{"formula": "Cd2SiO4", "sg": "Pbam", "xc": "HSE06", "volume of the unit cell [Å³]": 150.3, "number of atoms in the cell": 14}
{"formula": "Al3As4In", "sg": "#215", "xc": "r²SCAN", "unit cell volume [Å³]": 193.0, "number of formula units Z": 1}
{"formula": "alpha-NaFeO2-type BiKSe2", "xc": "r²SCAN", "volume of the conventional unit cell (hexagonal axes, Z = 3) [Å³]": 367.0}
{"formula": "FeMo5Co", "sg": "Amm2", "xc": "r²SCAN", "volume of the unit cell [Å³]": 408.8, "number of formula units Z": 4}
{"formula": "AsBa3BiS8", "sg": "#156", "xc": "r²SCAN", "volume of the unit cell (13 atoms) [Å³]": 372.2}
{"formula": "BaCuFSe", "sg": "#129", "xc": "MS2", "unit cell volume (8 atoms) [Å³]": 160.6, "volume per atom [Å³]": 20.08}
{"formula": "KRb2Nb3O9", "sg": "P3m1", "xc": "r²SCAN", "conventional cell volume (Z = 1) [Å³]": 202.1}
{"formula": "zinc blende ClCu", "sg": "#216", "xc": "r²SCAN", "cell volume [Å³]": 153.8, "number of formula units Z": 4}
{"formula": "BaBi2Ti", "sg": "#63", "xc": "r²SCAN", "unit cell volume [Å³]": 542.9, "number of atoms in the cell": 16, "volume per atom [Å³]": 33.93}
{"formula": "Co2Ge2Th", "sg": "#129", "xc": "r²SCAN", "volume of the unit cell (10 atoms) [Å³]": 164.0}
{"formula": "Ca2I6V", "sg": "#162", "xc": "r²SCAN+D3(BJ)", "volume of the conventional unit cell [Å³]": 340.9, "number of atoms in the cell": 9}
{"formula": "BaBrPYb", "sg": "#160", "xc": "MACE-MPA-0+D3(BJ) (machine-learned potential)", "unit-cell volume (hexagonal axes) [Å³]": 371.7, "number of atoms in the cell": 12}
{"formula": "cubic Br3CsPb", "xc": "LDA", "unit-cell volume [Å³]": 193.7, "number of atoms in the cell": 5, "volume per atom [Å³]": 38.75}
{"formula": "NbPt7", "sg": "#69", "xc": "r²SCAN", "unit cell volume (Z = 4) [Å³]": 497.4, "volume per atom [Å³]": 15.54}
{"formula": "ordered Mg0.75Zn0.25S", "sg": "#166", "xc": "GGA-PBEsol", "unit cell volume (hexagonal axes) [Å³]": 408.0, "number of atoms in the cell": 24}
{"formula": "TaN", "sg": "P63/mmc", "xc": "PET-OMAD-S (machine-learned potential)", "unit cell volume [Å³]": 41.73, "number of atoms in the cell": 4}